Calculated properties

Crystal & Symmetry & System & Method & Remark & Result \\
\hline
Mn$_2$V$_3$O$_8$ & C2/m & - & r2SCAN+U & - & K$_0$ 149 GPa \\
TeS$_2$O$_8$ & C2/m & valence-band holes & r2SCAN + SOC & The holes are so heavy that they may hop rather than move in bands, which the calculation assumes & thermoelectric power at 900 K and a carrier density of 1e+18 cm⁻³ 828 μV/K; thermoelectric power at 900 K and a carrier density of 1e+19 cm⁻³ 630 μV/K; thermoelectric power at 900 K and a carrier density of 1e+20 cm⁻³ 431 μV/K; thermoelectric power at 900 K and a carrier density of 1e+21 cm⁻³ 228 μV/K \\
AgInSb & R3m & - & PET-OMAD-S (machine-learned potential) & - & formation enthalpy 0.11 eV atom⁻¹ \\
SrPd$_3$Si$_2$ & Imma & - & r²SCAN & - & C$_{44}$ 50.1 GPa; C$_{55}$ 59.3 GPa; C$_{66}$ 43.3 GPa \\
Fe$_3$Pt$_2$PdNi$_6$ & Pmm2 & at 7.5 GPa & r²SCAN & - & magnetization M 1.26 Bohr magnetons per atom \\
amorphous Si$_{0.48}$Ba$_{0.29}$Nb$_{0.23}$O$_{1.825}$ & - & - & r2SCAN+rVV10 & a learned potential made the glass & ⟨Z*⟩ of Ba 2.74 e; ⟨Z*⟩ of Nb 4.76 e; ⟨Z*⟩ of O -1.91 e; ⟨Z*⟩ of Si 3.29 e \\
(301)-oriented Ta$_4$Rh$_5$ surface & I4/mmm & Ta termination above Ta$_2$Rh$_5$ & r²SCAN & - & mean tensile surface stress (τ$_{11}$ + τ$_{22}$)/2 3.8 N/m \\
AgInS$_2$ & Pna2$_1$ & - & AMSET (on r2SCAN's bands) & - & electron mobility in the photodiode 388.5 cm²/Vs; photodiode hole mobility μ$_h$ 16.2 cm²/Vs \\
Na4WO5 & P-1 & - & HSE & - & calculated smallest direct band-gap energy E$_g$,dir 5.07 eV \\
ScPd$_3$/AlGaN$_2$(000$\bar{1}$) & - & - & r²SCAN & - & interface energy E$_{int}$ 1.25 J/m² \\
Ca$_3$In$_2$N$_4$ & C2/c & - & r²SCAN & - & occupation n_5s per In atom 0.9; occupied In 5s band center relative to the valence band maximum -6.18 eV; occupation n_5p per In atom 1.1; occupied In 5p band center relative to the valence band maximum -2.80 eV; occupation n_2p per N atom 4.5; occupied N 2p band center relative to the valence band maximum -1.74 eV \\
VAsO$_4$F & Pmmn & - & r2SCAN+U+rVV10 & - & largest site-resolved magnetic moment 0.70 μB; saturation magnetic polarisation J$_s$ 0.00 T; E(lowest non-FM order) − E(FM) -10.9 meV per magnetic atom \\
CaHBr & Cmcm & - & r2SCAN+rVV10 shifted to the HSE06 gap & - & refractive index along the a axis at 589 nm 1.90; n (E ∥ b, λ = 589 nm) 1.87; n (E ∥ c, λ = 589 nm) 1.90 \\
B19 MoRh & Pmma & +1.2% uniaxial strain along [010] & HISS & - & lowest ω$_{opt}$(Γ) (< 0 if imaginary) -118.6 1/cm \\
Cd$_2$TeS & I$\bar{4}$2d & - & HSE06 + SOC & - & thermoelectric power of the undoped crystal at 900 K -649 μV/K \\
K$_2$AcReO$_6$ & Fm$\bar{3}$m & - & r²SCAN & - & energy above the hull (EAH) 61 meV per atom; cohesive energy per atom 5.35 eV atom⁻¹; ρ 5.98 g cm⁻³; formation energy with SOC -2.360 eV atom⁻¹ \\
Ba$_2$GaAl$_4$Si$_3$ & P$\bar{4}$m2 & - & r²SCAN & - & abs. cross section per particle volume (small sphere in water, 400–700 nm) 12 μm²/μm³; abs. cross section per particle volume (small sphere in water, 700–1350 nm) 4.9 μm²/μm³ \\
CePrBr$_5$ & P2$_1$/m & - & r2SCAN+rVV10 & - & CBM effective mass 12.00 m₀ \\
Ag$_2$PtIn & P4/mmm & - & r²SCAN & - & imaginary dielectric function ε$_2$ (interband only) at 3 eV 9.4; imaginary dielectric function ε$_2$ (interband only) at 5 eV 5.0 \\
Sc4TeS2 & Cmcm & - & r²SCAN & - & D(E$_F$) with spin-orbit interaction 0.59 per eV per atom \\
zinc-blende GaP & F-43m & Si on Ga's site next to Si on Ga's site & r²SCAN & - & pairing energy (positive means attraction) for Si$_\text{Ga}^{+}$ + Si$_\text{Ga}^{+}$ → (Si$_\text{Ga}$-Si$_\text{Ga}$)$^{2+}$ -0.36 eV \\
Au$_4$Co$_3$ & I4/mmm & - & GGA-PBEsol & - & lowest ω$_{opt}$(Γ) (< 0 if imaginary) 39.05 1/cm \\
PbV2O6 & Pmma & - & r²SCAN & - & CBM effective mass 0.58 m₀ \\
Sc5Ni4Rh & P4/mmm & - & r²SCAN & - & Sc 3d PDOS at E$_F$ (states/eV/Sc atom) 0.46; Ni 3d PDOS at E$_F$ (states/eV/Ni atom) 0.43; Rh 4d PDOS at E$_F$ (states/eV/Rh atom) 0.21 \\
AgHg$_2$AlTe$_4$ & I$\bar{4}$ & - & r²SCAN & - & ρ 6.58 g cm⁻³; decomposition energy ΔE$_d$ (compound minus competing phases) 6 meV per atom; cohesive energy per atom 2.37 eV atom⁻¹ \\
V$_5$Ru$_6$Ge & P2/m & - & r²SCAN & - & magnetization M 0.00 Bohr magnetons per atom \\
CsCdP$_3$O$_9$ & Pnma & Cs$_\text{i}$ defect & DD-RSH-CAM & further charges may be stable & (+/0) thermodynamic transition level above the valence band edge 8.49 eV; (+/0) thermodynamic transition level below the conduction band edge 1.07 eV \\
Nb$_2$CuC & P6$_3$/mmc & - & r²SCAN & - & mean imaginary part of the interband dielectric function from 800 to 2500 nm 33 \\
BaWO$_4$-II & - & at 600 K & r²SCAN & - & lattice thermal conductivity κ$_L$ in the a direction 0.93 W m-1 K-1; κ$_L$,b 1.0 W m-1 K-1; lattice thermal conductivity along the c axis 0.75 W m-1 K-1 \\
Pb$_2$Mn(BO$_3$)$_2$ & C2/m & - & HSE & - & calculated smallest direct band-gap energy E$_g$,dir 3.05 eV; calculated electronic band gap E$_g$ with SOC included 2.71 eV \\
SrMg$_3$Ag$_2$ & P6/mmm & - & r²SCAN & - & ρλ product along the least favorable axis 21.0 ×10⁻¹⁶ Ω m² \\
PbCdSe2 & P4/mmm & - & r²SCAN & - & formation enthalpy -0.26 eV atom⁻¹ \\